Simulation summary

Calculations on SrCaZr3O8 (strontium calcium zirconium oxide) (#8) with MACE-MPA-0 (machine-learned potential) yield a lowest zone-centre optic mode frequency (negative when imaginary) of 90.54 cm^-1.

With hybrid DFT (HSE06), we obtain for AgAsO3 (#12) (remark: doubtful) a mh* (harmonic average over directions) of 1.012 mₑ.

With DFT (r2SCAN), we obtain for MnRuSi2 (P4/mmm) a hyperbolic window width of 0.00 eV and a mean imaginary part of the interband dielectric function from 800 to 2500 nm of 9.1.

Calculations on RhPd3As2 (Ibam) with DFT (r2SCAN) yield an E_form of -0.39 eV/atom.

Calculations on the Ba-Sr-Ir compound BaSr3Ir (#4) with r2SCAN+rVV10 yield a modulus of rigidity of 9.8 GPa, a Young's modulus of elasticity of 24.2 GPa, a Poisson's coefficient ν of 0.24, a D_calc of 4.33 g/cm³, a B of 15.1 GPa and a universal anisotropy index A^U of 0.21.

With HSE06+D3, we obtain for Sn3ZnO4 (Amm2) (-3% biaxial strain in the (001) plane) a lowest zone-centre optic mode frequency (negative when imaginary) of 80.45 cm^-1.

Calculations on Ba3Ni6V2O8(AsO4)4 (#1) with r2SCAN+U yield a total magnetic moment per atom of 0.00 Bohr magnetons per atom.

With DFT (r2SCAN), we obtain for Nb2Co2InSb (niobium cobalt indium antimonide) (#122) a phonon frequency ω of the mode with the highest Raman intensity of 207 cm^-1, a percent of the area under the Raman spectrum due to the strongest band of 37, a differential Raman cross section per unit volume of the strongest line of 7500 ×10⁻⁹ per cm per sr, a Raman efficiency summed over all modes of 21000 ×10⁻⁹ per cm per sr and an average high-frequency dielectric constant ε∞ of 22.73.

With DFT (r2SCAN), we obtain for the Sc-Mg-Ga compound ScMgGa4 (#71) a plasma frequency of 4.99 eV, a square root of the mean-square Fermi velocity of 6.91 ×10⁵ m/s, a ρ0λ product of 14.4 ×10⁻¹⁶ Ω m², a minimum unscreened plasma frequency of 3.83 eV, a maximum Drude plasma frequency of 5.59 eV and a figure of merit ρλ along the optimal transport axis of 11.9 ×10⁻¹⁶ Ω m².

Calculations on Hf2ZrPt2 (P4/mbm) with DFT (r2SCAN) yield a Hf-5d N(EF) per eV per Hf atom of 0.75, a Zr-4d N(EF) per eV per Zr atom of 1.61 and a Pt-5d N(EF) per eV per Pt atom of 0.22.

Calculations on Sr2NiAgAs4 (Amm2) with DFT (r2SCAN) yield a Sr-4d N(EF) per eV per Sr atom of 0.20, a Ni-3d N(EF) per eV per Ni atom of 0.84, an Ag-4d N(EF) per eV per Ag atom of 0.12, an As-4s N(EF) per eV per As atom of 0.040 and an As-4p N(EF) per eV per As atom of 0.51.

With DFT (r2SCAN), we obtain for Lu2ZnC (P63/mmc) (on the lattice of Sc2ZnC) an electronic DOS in a window of about ±0.2 eV centered on the Fermi energy of 0.792 states/eV per atom.

Calculations on Ba3Ir(CN)3 (#176) with HSE06 + SOC yield a Seebeck coefficient S of the undoped material at 600 K of -482 μV/K and a Seebeck coefficient S of the undoped material at 900 K of -348 μV/K.

With DFT (r2SCAN), we obtain for the Sr-Ga compound SrGa2 (#74) a Sr-4d N(EF) per eV per Sr atom of 0.12, a Ga-4s N(EF) per eV per Ga atom of 0.031 and a Ga-4p N(EF) per eV per Ga atom of 0.13.

With OFR2, we obtain for the Pd-Pt compound Pd5Pt (#123) (cell parameters taken from Pd5Ni) an electronic DOS in a window of about ±0.2 eV centered on the Fermi energy of 1.954 states/eV per atom.

With DFT (r2SCAN), we obtain for Nb14SnSb (niobium tin antimonide) (#65) an absorption cross section per particle volume (C_abs/V) for a small sphere immersed in water, 400 to 700 nm of 12 μm²/μm³ and an absorption cross section per particle volume (C_abs/V) for a small sphere immersed in water, 700 to 1350 nm of 3.6 μm²/μm³.

With r2SCAN+rVV10, we obtain for P63/mmc Ho(0001) on Fdd2 Sr3As4(010) a minimum atom–atom distance between film and substrate of 2.72 angstrom and a dipole-induced potential shift at the interface of 0.176 eV.

Calculations on C13H20O5 (#4) with r2SCAN+rVV10 yield an E_form of -0.34 eV/atom.

Calculations on TiOI (#59) with r2SCAN+U+rVV10 yield an E_VBM − E_VBM(opposite spin) of 0.32 eV and an opposite-spin conduction band edge above the CBM of 0.70 eV.

With r2SCAN with the coupling to phonons, we obtain for Al2Ti5N8H2 (#164) (spin-orbit: if heavy) an electronic heat capacity coefficient calculated with r2SCAN, after any correction for spin-orbit interaction of 22.38 mJ/(mol K²).

With SCAN+rVV10, we obtain for a neutral v_Te center (site 2 of 5) in Pd4Te5S3 (#156) (supercell of 36 atoms) an electronic DOS in a window of about ±0.4 eV centered on the Fermi energy of 0.407 states/eV per atom.

Calculations on C20H24CoN14O4 (#2) with r2SCAN+rVV10 yield a saturation magnetic polarisation Js of 0.060 T.

With r2SCAN with HSE06 band edges, we obtain for a Cl_O center in SnGe3O8 (#71) (4j site at (0.5, 0, 0.31)) (remark: further charges may be stable) a (+1/0) level relative to the valence band maximum of 3.26 eV and a (+1/0) level's depth below the conduction band minimum of 0.02 eV.

With hybrid DFT (HSE06), we obtain for Rb3WO3F3 (#146) a theoretical band gap of 6.16 eV.

Calculations on CuPtWO6 (copper platinum tungsten oxide) (#7) with r2SCAN+U yield a TN of 13 K, a magnetic ordering temperature in the mean-field approximation of 20 K, a Curie–Weiss temperature of -13 K, a total magnon bandwidth W_mag of 11 meV, a spin-wave velocity along the fastest direction of 6.0 km s⁻¹ and a minimum spin-wave velocity of 3.2 km s⁻¹.

Calculations on a N_i center in MgCN2 (#166) with r2SCAN with HSE06 band edges yield a (+1/0) level relative to the valence band maximum of 0.32 eV, a (+1/0) level's depth below the conduction band minimum of 4.76 eV, a (0/-1) level relative to the valence band maximum of 2.46 eV, a (0/-1) level's depth below the conduction band minimum of 2.63 eV, a (-1/-3) level relative to the valence band maximum of 3.99 eV and a (-1/-3) level's depth below the conduction band minimum of 1.10 eV.

Calculations on PdIn2Ga3 (P63/mmc) with DFT (r2SCAN) yield a Pd-4d N(EF) per eV per Pd atom of 0.19, an In-5s N(EF) per eV per In atom of 0.16, an In-5p N(EF) per eV per In atom of 0.18, a Ga-4s N(EF) per eV per Ga atom of 0.10 and a Ga-4p N(EF) per eV per Ga atom of 0.23.

With DFT (r2SCAN), we obtain for the Ti-Rh-Ir compound TiRh6Ir (#225) (remark: metallic, and in good metals electrons carry most of the heat) a ratio of bulk modulus to shear modulus of 1.72, a longitudinal elastic wave velocity (vl) of 6.23 km s⁻¹, a transverse sound velocity of 3.56 km s⁻¹, a mean sound velocity vm of 3.96 km s⁻¹, a Debye temperature TD of 491 K and a minimum phonon thermal conductivity of 1.3 W/(m·K).

With r2SCAN + SOC, we obtain for electron carriers in defect chalcopyrite HgIn2Se4 a Seebeck coefficient S at T = 300 K and doping concentration 1e+18 cm⁻³ of -226 μV/K, a Seebeck coefficient S at T = 300 K and doping concentration 1e+19 cm⁻³ of -79 μV/K and a Seebeck coefficient S at T = 300 K and doping concentration 1e+20 cm⁻³ of -23 μV/K.

Calculations on the Ba-Zn-In compound BaZn2In9 (#191) with DFT (r2SCAN) yield a bare Drude plasma energy of 5.63 eV, a position of the lowest plasmon resonance of 10.58 eV, a Q_LSP (−ε′/ε″) at 633 nm of 1.1, a solar-weighted absorptance of an optically thick sample of 20 %, a daylight transmittance of a 10 nm film of 13 % and a hyperbolic window width of 0.00 eV.

With r2SCAN+rVV10, we obtain for hexagonal MoS2(0001) grown on InSe(0001) (P63/mmc) a W_sep of 0.262 J m⁻², a minimum atom–atom distance between film and substrate of 3.45 angstrom and a dipole-induced potential shift at the interface of -0.00189 eV.

Calculations on the Ti-V-Co compound TiVCo (#63) with DFT (r2SCAN) yield a total magnetic moment per atom of 0.28 Bohr magnetons per atom.